Computed values

At the DFT-r2SCAN level, Ca3AuIn3SiGe in P-6 shows a cell volume V (9 atoms) of 210.0 Å³.
At the r²SCAN+D3(BJ) level, N$_{2}$Te$_{3}$O$_{2}$ in C2/c shows a cell volume V (Z = 4) of 490.7 Å³.
At the DFT-PBE level, PbCdSSe in R3m shows a cell volume V (hexagonal axes) of 300.9 Å³ and a number of formula units Z of 3.
At the MACE-MPA-0 (machine-learned potential) level, MgMn3V4O12 in Im-3 shows a cell volume V (Z = 2) of 419.4 Å³.